Simulation summary

At the DFT-r2SCAN level, Hf₃Ge (No. 86) shows an enthalpy of formation of -0.52 eV per atom.
According to r2SCAN+SOC, n-type carriers in CaNb₂O₆ (No. 55) has a Seebeck coefficient at 600 K and a carrier concentration of 1e+18 cm⁻³ of -591 μV/K, a Seebeck coefficient at 600 K and a carrier concentration of 1e+19 cm⁻³ of -394 μV/K, a Seebeck coefficient at 600 K and a carrier concentration of 1e+20 cm⁻³ of -205 μV/K and a Seebeck coefficient at 600 K and a carrier concentration of 1e+21 cm⁻³ of -68 μV/K.
At the DFT-r2SCAN level, YPtIn (P-62m) shows an elastic constant C11 of 157 GPa, an elastic constant C12 of 89.8 GPa, an elastic constant C13 of 97.4 GPa, an elastic constant C33 of 117 GPa and an elastic constant C44 of 50.1 GPa.
According to r2SCAN+SOC, ordered Sb₂Se₁.₅S₁.₅ (No. 11) (remark: The undoped crystal's own electrons and holes change the coefficient by 10 μV/K or more up to 10¹⁸ per cm³ at 900 K, and the second set's often at heavier doping and lower temperature too. Those values hang on the gap, and on giving electrons and holes the same relaxation time. r2SCAN usually makes a gap too narrow. HSE06 gives these bands a gap of 1.47 eV) has a thermoelectric power of the undoped crystal along its lowest-resistivity direction at 600 K of -792 μV/K, a thermoelectric power of the undoped crystal along its lowest-resistivity direction at 900 K of -532 μV/K, an undoped Seebeck coefficient along the second-best conducting direction at 600 K of -68 μV/K, an undoped Seebeck coefficient along the second-best conducting direction at 900 K of -159 μV/K, a Seebeck coefficient α without doping (third most conductive axis, T = 600 K) of 93 μV/K and a Seebeck coefficient α without doping (third most conductive axis, T = 900 K) of -28 μV/K.